DFT results

1. amorphous SiO2/largely crystalline HfO2 with an oxide layer of 50% Nb and 50% Y: r²SCAN with HSE06's opening (remark: a learned potential made the glass) theoretical slab gap 4.392 eV
2. amorphous SiO2/largely crystalline HfO2 with an oxide layer of 75% Tl and 25% Sc: r²SCAN with HSE06's opening (remark: a learned potential made the glass) theoretical slab gap 3.817 eV